Task: estimate the r2SCAN result for tetragonal Y<sub>2</sub>MgCo (P4/mmm).
Answer: Y-site V<sub>zz</sub> 1.13 ×10²¹ V/m², asymmetry parameter η of the Y EFG tensor 0.00, Mg-site V<sub>zz</sub> -0.83 ×10²¹ V/m², asymmetry parameter η of the Mg EFG tensor 0.00, absolute value of the nuclear quadrupole coupling constant of magnesium 4.02 MHz and highest-frequency Mg NQR line 1.20 MHz

Q: What does r2SCAN give for tetragonal Sc<sub>2</sub>RhAl (P4/mmm)?
A: The Sc-site V<sub>zz</sub> is 0.37 ×10²¹ V/m², the asymmetry parameter η of the Sc EFG tensor is 0.00, the absolute value of the nuclear quadrupole coupling constant of scandium is 1.97 MHz, the highest-frequency Sc NQR line is 0.421 MHz, the Rh-site V<sub>zz</sub> is -3.29 ×10²¹ V/m² and the asymmetry parameter η of the Rh EFG tensor is 0.00.

Task: estimate the r2SCAN result for Y2ZrPd5Al2 (P4/mbm).
Answer: Al-site V<sub>zz</sub> -0.42 ×10²¹ V/m², asymmetry parameter η of the Al EFG tensor 0.63, absolute value of the nuclear quadrupole coupling constant of aluminum 1.49 MHz and highest-frequency Al NQR line 0.419 MHz

Task: estimate the r2SCAN+U result for BaAcCrO4 (I4mm).
Answer: Ba-site V<sub>zz</sub> -1.60 ×10²¹ V/m², asymmetry parameter η of the Ba EFG tensor 0.02, absolute value of the nuclear quadrupole coupling constant of barium 9.16 MHz, highest-frequency Ba NQR line 4.58 MHz, Cr-site V<sub>zz</sub> 1.19 ×10²¹ V/m² and asymmetry parameter η of the Cr EFG tensor 0.02

Q: What does r2SCAN give for trigonal LiPbRhF<sub>6</sub> (P-31c)?
A: The Rh-site V<sub>zz</sub> is -0.61 ×10²¹ V/m², the asymmetry parameter η of the Rh EFG tensor is 0.00, the F-site V<sub>zz</sub> is 13.8 ×10²¹ V/m² and the asymmetry parameter η of the F EFG tensor is 0.31.

Q: What does r2SCAN give for orthorhombic Na<sub>3</sub>IO<sub>4</sub> (Pmn2<sub>1</sub>)?
A: The I-site V<sub>zz</sub> is -45.0 ×10²¹ V/m², the asymmetry parameter η of the I EFG tensor is 0.26, the absolute value of the nuclear quadrupole coupling constant of iodine is 749 MHz and the highest-frequency I NQR line is 222 MHz.

Task: estimate the r2SCAN+rVV10 result for triclinic C<sub>15</sub>H<sub>7</sub>NO<sub>3</sub>S (P-1).
Answer: N-site V<sub>zz</sub> -2.47 ×10²¹ V/m², asymmetry parameter η of the N EFG tensor 0.08, absolute value of the nuclear quadrupole coupling constant of nitrogen 1.22 MHz, highest-frequency N NQR line 0.938 MHz, S-site V<sub>zz</sub> 17.5 ×10²¹ V/m² and asymmetry parameter η of the S EFG tensor 0.86

Task: estimate the r2SCAN result for orthorhombic Tl<sub>2</sub>Ni<sub>3</sub>S<sub>4</sub> (Fmmm).
Answer: Tl-site V<sub>zz</sub> 1.87 ×10²¹ V/m², asymmetry parameter η of the Tl EFG tensor 0.35, S-site V<sub>zz</sub> -2.55 ×10²¹ V/m², asymmetry parameter η of the S EFG tensor 0.04, absolute value of the nuclear quadrupole coupling constant of sulfur 4.28 MHz and highest-frequency S NQR line 2.14 MHz

Task: estimate the r2SCAN result for Zr2Pd3Au2 (C2/m).
Answer: Zr-site V<sub>zz</sub> -2.20 ×10²¹ V/m², asymmetry parameter η of the Zr EFG tensor 0.14, absolute value of the nuclear quadrupole coupling constant of zirconium 9.35 MHz and highest-frequency Zr NQR line 2.79 MHz

Task: estimate the r2SCAN result for Hg2TeO5 (Pna21).
Answer: Te-site V<sub>zz</sub> 15.4 ×10²¹ V/m² and asymmetry parameter η of the Te EFG tensor 0.36

Task: estimate the r2SCAN result for tetragonal Sr<sub>2</sub>La<sub>4</sub>Mg<sub>2</sub>RuO<sub>12</sub> (I4/mmm).
Answer: Sr-site V<sub>zz</sub> -7.63 ×10²¹ V/m², asymmetry parameter η of the Sr EFG tensor 0.00, absolute value of the nuclear quadrupole coupling constant of strontium 56.3 MHz, highest-frequency Sr NQR line 9.38 MHz, Mg-site V<sub>zz</sub> 3.23 ×10²¹ V/m² and asymmetry parameter η of the Mg EFG tensor 0.00

Q: What does r2SCAN give for monoclinic Y<sub>4</sub>GaBi (C2/c)?
A: The Ga-site V<sub>zz</sub> is 7.69 ×10²¹ V/m², the asymmetry parameter η of the Ga EFG tensor is 0.06, the absolute value of the nuclear quadrupole coupling constant of gallium is 31.8 MHz, the highest-frequency Ga NQR line is 15.9 MHz, the Bi-site V<sub>zz</sub> is 21.3 ×10²¹ V/m² and the asymmetry parameter η of the Bi EFG tensor is 0.66.

Q: What does r2SCAN+rVV10 give for tetragonal K<sub>5</sub>CoO<sub>2</sub>Te (P4/mmm)?
A: The Co-site V<sub>zz</sub> is 4.25 ×10²¹ V/m², the asymmetry parameter η of the Co EFG tensor is 0.00, the absolute value of the nuclear quadrupole coupling constant of cobalt is 43.2 MHz, the highest-frequency Co NQR line is 9.26 MHz, the O-site V<sub>zz</sub> is 0.61 ×10²¹ V/m² and the asymmetry parameter η of the O EFG tensor is 0.00.

Q: What does r2SCAN+U give for monoclinic ordered Ba<sub>0.125</sub>Sr<sub>0.875</sub>MoO<sub>3</sub> (P2)?
A: The Ba-site V<sub>zz</sub> is -0.88 ×10²¹ V/m², the asymmetry parameter η of the Ba EFG tensor is 0.10, the absolute value of the nuclear quadrupole coupling constant of barium is 5.01 MHz and the highest-frequency Ba NQR line is 2.51 MHz.

Q: What does r2SCAN give for La2CuZn4Si3 (P-4m2)?
A: The La-site V<sub>zz</sub> is -6.12 ×10²¹ V/m², the asymmetry parameter η of the La EFG tensor is 0.76, the absolute value of the nuclear quadrupole coupling constant of lanthanum is 30.5 MHz, the highest-frequency La NQR line is 6.13 MHz, the Cu-site V<sub>zz</sub> is -3.83 ×10²¹ V/m² and the asymmetry parameter η of the Cu EFG tensor is 0.00.

Task: estimate the r2SCAN result for orthorhombic FeNi<sub>5</sub>Pd<sub>12</sub> (Cmmm).
Answer: Fe-site V<sub>zz</sub> -1.31 ×10²¹ V/m² and asymmetry parameter η of the Fe EFG tensor 0.24

Q: What does r2SCAN+rVV10 give for monoclinic C<sub>6</sub>H<sub>11</sub>NO<sub>2</sub> (P2<sub>1</sub>/c)?
A: The N-site V<sub>zz</sub> is -6.56 ×10²¹ V/m², the asymmetry parameter η of the N EFG tensor is 0.26, the absolute value of the nuclear quadrupole coupling constant of nitrogen is 3.24 MHz and the highest-frequency N NQR line is 2.64 MHz.

Q: What does r2SCAN+rVV10 give for triclinic CoNb<sub>2</sub>S<sub>6</sub> (P-1)?
A: The Co-site V<sub>zz</sub> is 7.84 ×10²¹ V/m², the asymmetry parameter η of the Co EFG tensor is 0.64, the absolute value of the nuclear quadrupole coupling constant of cobalt is 79.6 MHz and the highest-frequency Co NQR line is 16.3 MHz.

Q: What does r2SCAN+rVV10 give for monoclinic Rb<sub>2</sub>SmYSe<sub>4</sub> (P2/m)?
A: The Y-site V<sub>zz</sub> is 1.25 ×10²¹ V/m² and the asymmetry parameter η of the Y EFG tensor is 0.18.

Task: estimate the r2SCAN result for monoclinic ZrAgNaSe3 (P21/m, #11).
Answer: Zr-site V<sub>zz</sub> -3.38 ×10²¹ V/m², asymmetry parameter η of the Zr EFG tensor 0.91, absolute value of the nuclear quadrupole coupling constant of zirconium 14.4 MHz and highest-frequency Zr NQR line 3.86 MHz

Q: What does r2SCAN+U give for orthorhombic YCrTiO<sub>5</sub> (Pbam)?
A: The Ti-site V<sub>zz</sub> is 5.40 ×10²¹ V/m², the asymmetry parameter η of the Ti EFG tensor is 0.37, the absolute value of the nuclear quadrupole coupling constant of titanium is 32.2 MHz and the highest-frequency Ti NQR line is 6.81 MHz.

Q: What does r2SCAN+rVV10 give for KTlSiTe2S (C2/m)?
A: The Si-site V<sub>zz</sub> is 1.88 ×10²¹ V/m², the asymmetry parameter η of the Si EFG tensor is 0.90, the S-site V<sub>zz</sub> is -12.4 ×10²¹ V/m², the asymmetry parameter η of the S EFG tensor is 0.53, the absolute value of the nuclear quadrupole coupling constant of sulfur is 20.8 MHz and the highest-frequency S NQR line is 10.9 MHz.

Q: What does r2SCAN give for Sc3Cu2Al7 (R-3m)?
A: The Cu-site V<sub>zz</sub> is -0.55 ×10²¹ V/m², the asymmetry parameter η of the Cu EFG tensor is 0.00, the absolute value of the nuclear quadrupole coupling constant of copper is 2.94 MHz and the highest-frequency Cu NQR line is 1.47 MHz.

Task: estimate the r2SCAN result for Ba3Ag2Zn2 (Immm).
Answer: Ag-site V<sub>zz</sub> 8.60 ×10²¹ V/m², asymmetry parameter η of the Ag EFG tensor 0.64, Zn-site V<sub>zz</sub> 4.55 ×10²¹ V/m², asymmetry parameter η of the Zn EFG tensor 0.28, absolute value of the nuclear quadrupole coupling constant of zinc 13.4 MHz and highest-frequency Zn NQR line 3.96 MHz

Task: estimate the r2SCAN+rVV10 result for cubic Ba<sub>6</sub>Pb<sub>2</sub>NF (Fm-3m).
Answer: Ba-site V<sub>zz</sub> -7.35 ×10²¹ V/m², asymmetry parameter η of the Ba EFG tensor 0.00, absolute value of the nuclear quadrupole coupling constant of barium 41.9 MHz, highest-frequency Ba NQR line 21.0 MHz, Pb-site V<sub>zz</sub> 0.00 ×10²¹ V/m² and N-site V<sub>zz</sub> 0.00 ×10²¹ V/m²

Task: estimate the r2SCAN result for orthorhombic Ca<sub>2</sub>NiPtZn (Imm2).
Answer: Ca-site V<sub>zz</sub> -2.72 ×10²¹ V/m², asymmetry parameter η of the Ca EFG tensor 0.91, absolute value of the nuclear quadrupole coupling constant of calcium 2.68 MHz, highest-frequency Ca NQR line 0.523 MHz, Ni-site V<sub>zz</sub> -4.99 ×10²¹ V/m² and asymmetry parameter η of the Ni EFG tensor 0.49

Q: What does r2SCAN give for LaMg7Al5 (Imm2)?
A: The La-site V<sub>zz</sub> is -2.55 ×10²¹ V/m², the asymmetry parameter η of the La EFG tensor is 0.25, the absolute value of the nuclear quadrupole coupling constant of lanthanum is 12.7 MHz and the highest-frequency La NQR line is 2.70 MHz.

Q: What does r2SCAN give for monoclinic Ca<sub>2</sub>Ir<sub>3</sub>Al<sub>9</sub> (C2/c)?
A: The Ca-site V<sub>zz</sub> is -0.69 ×10²¹ V/m², the asymmetry parameter η of the Ca EFG tensor is 0.40, the absolute value of the nuclear quadrupole coupling constant of calcium is 0.682 MHz and the highest-frequency Ca NQR line is 0.144 MHz.

Q: What does r2SCAN+U+rVV10 give for CsHgCo2Br8 (R-3)?
A: The Cs-site V<sub>zz</sub> is 0.96 ×10²¹ V/m², the asymmetry parameter η of the Cs EFG tensor is 0.12, the absolute value of the nuclear quadrupole coupling constant of cesium is 0.080 MHz, the highest-frequency Cs NQR line is 0.017 MHz and the Co-site V<sub>zz</sub> is 0.86 ×10²¹ V/m².

Task: estimate the r2SCAN+rVV10 result for monoclinic Ca<sub>2</sub>SbSe (C2/m).
Answer: Ca-site V<sub>zz</sub> -0.85 ×10²¹ V/m², asymmetry parameter η of the Ca EFG tensor 0.52, absolute value of the nuclear quadrupole coupling constant of calcium 0.841 MHz, highest-frequency Ca NQR line 0.175 MHz, Sb-site V<sub>zz</sub> -31.1 ×10²¹ V/m² and asymmetry parameter η of the Sb EFG tensor 0.64

Task: estimate the r2SCAN+rVV10 result for 3R-niobium(IV) sulfide.
Answer: Nb-site V<sub>zz</sub> -7.92 ×10²¹ V/m², asymmetry parameter η of the Nb EFG tensor 0.10, absolute value of the nuclear quadrupole coupling constant of niobium 61.3 MHz and highest-frequency Nb NQR line 10.2 MHz

Q: What does r2SCAN+rVV10 give for CsYP2Se5S2 (C2)?
A: The Cs-site V<sub>zz</sub> is -4.23 ×10²¹ V/m², the asymmetry parameter η of the Cs EFG tensor is 0.56, the absolute value of the nuclear quadrupole coupling constant of cesium is 0.351 MHz, the highest-frequency Cs NQR line is 0.073 MHz, the Y-site V<sub>zz</sub> is 2.14 ×10²¹ V/m² and the asymmetry parameter η of the Y EFG tensor is 0.03.